formula; symmetry; method; unit cell volume (8 atoms) [Å³]; volume per atom [Å³]
AgAlSe2; No. 31; r²SCAN; 198.7; 24.84